Measurements on Pb2(SO4)F2 (C2/c) find a refractive index of 1.872 (grandreefite, single crystal, at 589 nm, least principal value). HSE06 predicts that Pb2(SO4)F2 (lead fluoride sulfate) (C2/c) has a high-frequency dielectric constant of 3.37, a RI of 1.83, a birefringence δ of 0.007, a sub-bandgap reflectance of 0.087 and an electronic polarisability of 13.7 Å³ per formula unit.

r2SCAN + spin-orbit coupling predicts that holes in AgInGeS4 (I-4) has a maximum PF/τ at 300 K of 25 ×10¹⁰ W/(m K² s), a maximum PF/τ at 600 K of 35 ×10¹⁰ W/(m K² s) and a maximum PF/τ at 900 K of 37 ×10¹⁰ W/(m K² s).

r2SCAN+rVV10 with HSE06 band edges gives an O vacancy defect (Vac_{O}) in C12H16CaK2N12O16 (C2/m) (4h site at (0, 0.39, 0.5)) (remark: further charges may be stable) a zero-phonon energy for electron capture at a centre of charge +1 of 4.72 eV, a reorganization energy for electron capture by the q = +1 defect of 2.72 eV, a mean phonon energy Eph for capture of an electron by the +1 charge state of 111 meV, a lower limit of the Huang-Rhys parameter for electron capture at q = +1 of 24.6, a classical barrier for electron capture by multiphonon emission at a center of charge +1 of 0.37 eV and a PL peak position for radiative electron capture by the +1 charge state of 2.00 eV.

r2SCAN predicts that Ba2PdO2F2 (I4/mmm) has an elastic stiffness C11 of 154 GPa, an elastic stiffness C12 of 86.0 GPa, an elastic stiffness C13 of 52.7 GPa, an elastic stiffness C33 of 130 GPa, an elastic stiffness C44 of 35.8 GPa and an elastic stiffness C66 of 47.0 GPa.

r2SCAN+U gives LaCrTeO6 (P-31c) a MFP above which phonons contribute half of κL at 300 K from the Boltzmann transport equation with r²SCAN+U of 25.2 nm, a four-phonon scattering fraction for heat-carrying modes at 300 K from the Boltzmann transport equation with r2SCAN+U of 4.0 % and a Δκ_lat/κ_lat on full isotopic enrichment of every element (r2SCAN+U, 300 K) of 0.7 %.

r2SCAN predicts that Cs2Ti2O5 (cesium dititanate) (C2/m) has a Cs 5p orbital occupancy per atom of 5.9, a VBM-referenced center of mass of the occupied Cs 5p partial DOS of -6.62 eV, a Ti 3d orbital occupancy per atom of 2.1, a VBM-referenced center of mass of the occupied Ti 3d partial DOS of -2.17 eV, an O 2p orbital occupancy per atom of 5.0 and a VBM-referenced center of mass of the occupied O 2p partial DOS of -1.48 eV.

r2SCAN predicts that Sc2HfGa9 (P4/mmm) (remark: metallic, and in good metals electrons carry most of the heat) has a B/G of 2.57, a longitudinal speed of sound of 4.30 km/s, a sound velocity vT (shear mode) of 2.18 km/s, a Debye velocity of 2.44 km/s, a Debye temp. of 283 K and a κL,min of 0.73 W m-1 K-1.

LDA gives NiAs-type IrSb a volume of 19.3 Å³ per atom.

r2SCAN predicts that BiB3S6 (P1) has an elastic stiffness C44 of 11.7 GPa, an elastic stiffness C55 of 46.1 GPa, an elastic stiffness C66 of 67.3 GPa, an elastic stiffness C14 of -0.5 GPa, an elastic stiffness C15 of -0.3 GPa and an elastic stiffness C16 of 1.4 GPa.

r2SCAN + spin-orbit coupling predicts that MgNiPt2 (I4/mmm) has a spin-only magnetisation of 0.28 T.

r2SCAN gives SrSnF6 (R-3m) a mh (∥ ab) of 2.0 m0 and a hole eff. mass (c direction) of 13 m0.

r2SCAN+rVV10 with HSE06 band edges predicts that sulvanite-type Cu3VSe4(110) covered by monoclinic YTaO4(001) has a barrier height for holes going from YTaO4 to Cu3VSe4 of -3.49 eV and a barrier height for electrons going from Cu3VSe4 to YTaO4 of 0.441 eV.

r2SCAN with HSE06 band edges predicts that a C-for-As substitution (C_{As}) in Ti2Ir2BiAs (Pm) (crystallographic site 1a located at 0.99, 0, 0.51) (remark: further charges may be stable) has a number of singly occupied orbitals in the 0 charge state of 1 and a number of singly occupied orbitals in the -1 charge state of 0.00.

When RhSbSe (pyrite-type derivative) is measured, the density is 8.56 g/cm³ (298 K, ordered, X-ray density). r2SCAN gives RhSbSe (Pca21) a rigidity modulus of 75.0 GPa, a Young's modulus (Y) of 187 GPa, a lateral contraction ratio ν of 0.25, a density ρ of 8.36 g/cm3, a bulk modulus of elasticity of 123 GPa and a universal anisotropy index (5G_V/GR + KV/KR − 6) of 0.22.

r2SCAN + spin-orbit coupling predicts that electrons in Sr4SnS5 (I4) has a thermoelectric power (TEP) at 900 K with doping of 1e+18 per cubic centimetre of -679 uV/K, a thermoelectric power (TEP) at 900 K with doping of 1e+19 per cubic centimetre of -482 uV/K, a thermoelectric power (TEP) at 900 K with doping of 1e+20 per cubic centimetre of -290 uV/K and a thermoelectric power (TEP) at 900 K with doping of 1e+21 per cubic centimetre of -128 uV/K.

HSE06 predicts that the (001) surface of LiCa2InGe2 (Pnma) (ending in LiCaGe over In, from the bulk band edges) has a surface ionization potential (IP) of 3.00 eV.

SevenNet-0 (machine-learned potential) gives MnCoLiAu6 (Cm) a volume of 16.6 Å³ per atom.

r2SCAN gives EuSbO2Br (Cmcm) a magnetic moment at the Eu site of 6.76 Bohr magnetons.

r2SCAN gives AgBiMo2O8 (I-4m2) a NLO coefficient d_powder of 6.76 pm/V, a largest nonlinear optical coefficient d with fundamental and second harmonic polarised in the same direction of 9.24 pm/V and a nonlinear optical Miller delta δM of 0.155 pm/V.

r2SCAN predicts that SrPtAs (P63/mmc) has a rigidity modulus of 34.4 GPa, a Young's modulus (Y) of 90.4 GPa, a lateral contraction ratio ν of 0.31, a density ρ of 8.36 g/cm3, a bulk modulus of elasticity of 75.3 GPa and a universal anisotropy index (5G_V/GR + KV/KR − 6) of 0.47.

PBEsol gives BaZrPt (P4/nmm) an electronic density of states near the Fermi level (within about 0.2 eV) of 0.940 states/eV per atom, a G_VRH of 21.30 GPa, an E_VRH of 56.89 GPa, a C11 of 109.5 GPa, a C12 of 45.37 GPa and a C13 of 38.63 GPa.

r2SCAN+rVV10 with HSE06 band edges gives a Zn vacancy defect (Vac_{Zn}) in Rb2Zn2AsP (P-6m2) (1f position, fractional coordinates 2/3, 1/3, 0.5, growth conditions that best promote this defect) (remark: further charges may be stable) an E_f(q = -1, EF = E_VBM) of 1.94 eV and an E_f(q = -2, EF = E_VBM) of 3.09 eV.

LDA predicts that the (100) surface of USbS (P4/nmm) (10.0 Å film) has a net magnetic moment μ of 0.78 μB per atom.

r2SCAN with HSE06 band edges gives a Cl-for-O substitution (Cl_{O}) in akimotoite (magnesium metasilicate) (at the defect's most favorable μ limit) (remark: further charges may be stable) a formation energy with the Fermi level at midgap of 3.51 eV.

HSE06 predicts that TiRu4Al3 (I4/mmm) has a formation enthalpy of -0.91 eV/atom.

r2SCAN gives a Ta-for-La substitution (Ta_{La}) in glassy O63.64La18.18Si18.18 (site-averaged, EF at the VBM, referenced to bcc Ta and dhcp La) (remark: the same calculation in HSE06 failed its lab check; a learned potential made the glass) a defect formation energy (q = +2) of -1.66 eV, a defect formation energy (q = +1) of 1.63 eV, a defect formation energy (q = 0) of 5.41 eV and a defect formation energy (q = -1) of 9.43 eV.

r2SCAN + spin-orbit coupling gives electrons in BaSb2O6 (P-31m) a thermoelectric power (TEP) at 900 K with doping of 1e+18 per cubic centimetre of -536 uV/K, a thermoelectric power (TEP) at 900 K with doping of 1e+19 per cubic centimetre of -339 uV/K and a thermoelectric power (TEP) at 900 K with doping of 1e+20 per cubic centimetre of -158 uV/K.

r2SCAN gives Y2Cu2In3 (C2/m) a lightness in the CIE L*a*b* color space of 79, a CIELAB a* of 2, a CIE b* of 4 and a C* of 5.

HSE06 predicts that Sr2RuSbO6 (P21/c) has a magnitude of the largest Ru magnetic moment within atomic spheres of 0.65 Bohr magnetons.

r2SCAN predicts that LiSr2SiO4F (P21/m) (for T = 300 K) has a median phonon mean free path for heat conduction of 1.4 nm, a thermal-conductivity-weighted median phonon group velocity of 2.5 km/s and a median heat-carrier lifetime of 0.71 ps.

r2SCAN predicts that ScNi on Si(001) has an interface energy of -0.71 J/m².

r2SCAN predicts that MoIr on InGaAs2(001) has an interface energy of 1.37 J/m².